DFT results

| Crystal | Symmetry | Case | Theory | Remark | Result |
|---|---|---|---|---|---|
| Ta2WN3 | #8 | - | r²SCAN+SOC | - | formation energy -0.94 eV per atom |
| Sc3Ti3In2 | #38 | - | BEEF-vdW | doubtful: it includes the strain energy of another functional's geometry | formation energy -0.11 eV per atom |
| AcPaMo2O8 | #82 | - | r²SCAN+U | - | electron density-of-states effective mass 7.8 mₑ; effective density of states for electrons at T = 300 K 5.5e+20 cm^-3; energy separation to the next conduction band of the same spin 0.00 eV; energy separation to the opposite-spin conduction band minimum 0.15 eV; effective mass (holes) 5.5 mₑ; valence-band density-of-states effective mass 7.8 mₑ |
| InSnSb | #216 | - | LDA | doubtful: the cell is unstable against strain in DFT | C11 39.90 GPa; C12 43.84 GPa; C44 -13.56 GPa |
| Ta2W3Mo2 | R-3m | - | r²SCAN+SOC | - | average DOS within approximately ±0.2 eV of the Fermi level 0.373 states/eV per atom |
| PbBrI | #11 | - | r²SCAN+rVV10 | - | a-axis length 7.367 Å; b-axis lattice constant 4.481 Å; unit-cell edge length c 7.753 Å; ρ 5.802 g/cm3; mean distance to the closest neighbouring atom 3.105 Å; average bond length from I to its 3 closest atoms 3.223 Å |
| MnRuIr2 | #123 | - | r²SCAN + spin-orbit coupling | - | mL(Mn) with spins along the c direction 0.050 μB; μ_orb of Mn (spins ∥ a) 0.070 μB |
| strontiofluorite (strontium difluoride) | - | absolute temperature 300 K | r2SCAN | - | 50% thermal conductivity accumulation frequency 77 cm^-1; 90% thermal conductivity accumulation frequency 226 cm^-1 |
| Ti3O3N2 | #63 | - | r2SCAN | - | first moment of the normalized titanium partial phonon density of states 293 cm^-1; first moment of the normalized oxygen partial phonon density of states 425 cm^-1; first moment of the normalized nitrogen partial phonon density of states 555 cm^-1 |
| BaGaSb3 | #9 | - | r²SCAN+rVV10 | - | bulk-to-shear modulus ratio 2.85; vl 2.91 km/s; speed of sound (transverse waves) 1.42 km/s; Debye velocity 1.60 km/s; characteristic Debye temperature Θ 147 K; minimum lattice contribution to the thermal conductivity 0.31 W m-1 K-1 |
| K3TlCe3S8 | R-3m | - | r²SCAN+rVV10 | - | dNN(Ce–S) 2.80 Å; dNN(Tl–S) 2.80 Å; dNN(K–S) 3.19 Å |
| BaMoS4 | I41/a | - | PET-MAD-S 1.6 (machine-learned potential) | without LO-TO splitting | top zone-centre optical mode 496 cm^-1 |